Crystal  Symmetry  Theory  Remark  Highest polar longitudinal optical phonon frequency [1/cm]
hexagonal AlNiSm₃S₇  P6₃  r²SCAN and HSE06  -  498
monoclinic Ag₂IF·H₂O  P2₁  r²SCAN and r²SCAN+rVV10  -  3229
Hf2TeS6  C2/m  r²SCAN and r²SCAN+rVV10  -  329
orthorhombic Y₂Se₂S  Cmcm  r²SCAN  -  337
NH4Al(CO3)(OH)2  Pnma  r²SCAN and r²SCAN+rVV10  -  3593
rhombohedral Tl₆TeO₆  R-3  r²SCAN  -  572
monoclinic RbCr(C₂O₄)₂·2H₂O  C2/m  r²SCAN+U and HSE06  -  3304
triclinic Ca₃GeSi₂O₉  P-1  r²SCAN  -  1073
beta-WO₃  Pbcn  r²SCAN  has imaginary modes  1050
K2CuNbSe4  Fddd  r²SCAN and r²SCAN+rVV10  -  342
(VO)2F4·3H2O  C2/c  r²SCAN+U+rVV10 and HSE06  -  3547